At the r2SCAN meta-GGA level, anti-rutile Ti<sub>2</sub>N shows a work of adhesion to Ni(111) by r2SCAN of 3.22 J/m².

At the r2SCAN meta-GGA level, Pd12In3Sb (space group P4/mmm) shows a plasma frequency of 3.58 eV, a rms Fermi velocity of 3.54 ×10⁵ m/s, a resistivity times mean free path of 16.3 ×10⁻¹⁶ Ω m², a lowest plasma frequency of 3.02 eV, a highest plasma frequency of 3.83 eV and a resistivity times mean free path along best axis of 15.0 ×10⁻¹⁶ Ω m².

At the r²SCAN+rVV10 and r²SCAN level, Zn<sub>4</sub>CdTe<sub>4</sub>Se (space group #44) shows an electron Frohlich coupling of 0.273, an electron polaron binding of 6.9 meV, an electron polaron mass of 0.12 m_e, a hole Frohlich coupling of 0.543, a hole polaron binding of 14 meV and a mean longitudinal polar phonon of 25 meV.

According to HSE06+D3, SnHfSSe<sub>3</sub> (space group #156) has a volume of 25.2 Å³ per atom.

According to r2SCAN meta-GGA, a randomly substituted solid solution of Al<sub>x</sub>B<sub>1−x</sub>As (x = 0.969) (space group #216) has a volume of 22.6 Å³ per atom.

According to HSE06+SOC, free carriers (electrons) in SnLaF<sub>7</sub> (space group #14) has a Seebeck coefficient at 300 K (doping 1e+18 per cm³) of -468 μV/K, a Seebeck coefficient at 300 K (doping 1e+19 per cm³) of -274 μV/K and a Seebeck coefficient at 300 K (doping 1e+20 per cm³) of -110 μV/K.

At the PBEsol+DMFT level, ReNiSn (space group P-43m) shows a largest lasting moment of a d shell in the paramagnet of 0.062 μB, a largest instantaneous moment of a d shell of 1.029 μB and a mass enhancement of the quasiparticles of 1.082.

According to r2SCAN meta-GGA, InAuPd<sub>4</sub> (space group #12) has an elastic constant (C44) of 67.5 GPa, an elastic constant (C55) of 42.5 GPa, an elastic constant (C66) of 64.3 GPa, an elastic constant (C15) of 19.6 GPa, an elastic constant (C25) of -1.3 GPa and an elastic constant (C35) of -9.7 GPa.

According to r²SCAN+rVV10, the (02-21) surface plane of CPO-27-Cu (C<sub>8</sub>H<sub>2</sub>Cu<sub>2</sub>O<sub>6</sub>) (O-terminated, with 2 O (out of HCO<sub>2</sub>), HC (out of HCO<sub>2</sub>) and Cu beneath, from the bulk band edges) has a surface electron affinity of 5.41 eV.

According to r²SCAN+U, FePdPt2O6 (space group Cmmm) has a mean Bader charge (Fe) of 1.51 e, a mean Bader charge (Pd) of 0.95 e, a mean Bader charge (Pt) of 1.60 e and a mean Bader charge (O) of -0.95 e.

According to r2SCAN meta-GGA, ZnSc<sub>5</sub> (space group #12) has an electrons per atom (filled shells, Sc 3d) of 1.9, a band centre from the Fermi level (filled shells, Sc 3d) of -0.92 eV, an electrons per atom (filled shells, Zn 3d) of 9.9 and a band centre from the Fermi level (filled shells, Zn 3d) of -7.16 eV.

At the r2SCAN meta-GGA level, OsAcRa<sub>2</sub>O<sub>6</sub> (space group #225) shows a Curie Weiss temperature of -260 K.